1. B1 InN, neutral point defect Co_i, 32-atom cell: LDA theoretical gap between filled and empty levels 0.000 eV
2. hexagonal W3Se2Te4 [P-6m2, hexagonal], neutral point defect Vac_W (next to 6 Te), 36-atom cell: rVV10 theoretical gap between filled and empty levels 0.000 eV
3. tetragonal AgCuCdSiS4 [I-4, tetragonal], point defect Tl_Cd, 1 in 4: PBEsol theoretical gap between filled and empty levels 0.000 eV
4. zircon LuVO4, point defect Au_V, 1 in 8: r2SCAN theoretical gap between filled and empty levels 1.342 eV
5. orthorhombic ordered In0.625Ga0.375P0.125As0.875 [Pmm2, orthorhombic], point defect Zn_Ga (next to 3 As and 1 P), 1 in 6: MS-B86bl theoretical gap between filled and empty levels 0.000 eV
6. orthorhombic ordered Hf0.5Ti0.5Se2 [Imma, orthorhombic], neutral point defect F_i, 24-atom cell: r²SCANh theoretical gap between filled and empty levels 0.000 eV, net spin moment of the cell 1 μB, largest spin moment on one atom 0.194 μB
7. monoclinic ordered InP0.5Sb0.5 [Pm, monoclinic], point defect Pb_In (site 4 of 6), 1 in 12: mBEEF theoretical gap between filled and empty levels 0.000 eV
8. monoclinic Pb6SnSe4Te3 [Cm, monoclinic], point defect Bi_Pb (site 3 of 6), 1 in 18: LDA theoretical gap between filled and empty levels 0.000 eV
9. cubic CaSiO3 perovskite, point defect Fe_Si, 1 in 8: r²SCAN+rVV10 (remark: doubtful: the run may have ended in a false, metastable or unconverged electronic or spin state) theoretical gap between filled and empty levels 0.000 eV
10. monoclinic SrYBS4 [P21/m, monoclinic], neutral point defect S_B, 28-atom cell: PBE0 theoretical gap between filled and empty levels 1.904 eV, net spin moment of the cell 1 μB, largest spin moment on one atom 0.231 μB